First-principles data

Q: What does ensemble Monte Carlo (on r2SCAN's valleys corrected by HSE06) give for Mg$_2$Cd$_3$Se$_5$ in I-4m2?
A: The maximum drift velocity of electrons is 1.77 10⁷ cm/s, the field at which electrons reach 90% of their maximum velocity is 36 kV/cm, the electron mobility along the field by Monte Carlo is 510 cm²/(V s) and the mean velocity of electrons over their first 50 nm at 100 kV/cm is 2.72 10⁷ cm/s.

Q: What does ensemble Monte Carlo (on r2SCAN's valleys corrected by HSE06, with an input set by hand) give for chalcopyrite silver gallium diselenide (bands: hse06, direction: fastest, kelvin: 300, field: 100, length: 50, mass: 0.14, screening: 0.04) (remark: with an input chosen by hand)?
A: The maximum drift velocity of electrons is 1.55 10⁷ cm/s, the field at which electrons reach 90% of their maximum velocity is 22 kV/cm, the field at the electrons' peak velocity is 30 kV/cm, the fall of the electrons' velocity between the field of its maximum and twice that field is 32 %, the drift velocity of electrons at 100 kV/cm is 0.72 10⁷ cm/s and the mean energy of electrons at 100 kV/cm is 0.978 eV.

Task: estimate the ensemble Monte Carlo (on r2SCAN's valleys corrected by HSE06) result for copper aluminum sulfide in P4$_1$2$_1$2 (bands: hse06, direction: fastest, kelvin: 300, field: 100, length: 50).
Answer: maximum drift velocity of electrons 1.38 10⁷ cm/s, drift velocity of electrons at 100 kV/cm 1.11 10⁷ cm/s and mean velocity of electrons over their first 50 nm at 100 kV/cm 1.67 10⁷ cm/s

Q: What does ensemble Monte Carlo (on r2SCAN's valleys corrected by HSE06) give for In$_5$Al$_4$P$_9$ in I-4m2 (bands: hse06, direction: fastest, kelvin: 300, field: 100, length: 50)?
A: The maximum drift velocity of electrons is 0.89 10⁷ cm/s, the field at which electrons reach 90% of their maximum velocity is 64 kV/cm, the fall of the electrons' velocity between the field of its maximum and twice that field is 8 %, the drift velocity of electrons at 100 kV/cm is 0.89 10⁷ cm/s, the mean energy of electrons at 100 kV/cm is 0.129 eV and the mean velocity of electrons over their first 50 nm at 100 kV/cm is 0.92 10⁷ cm/s.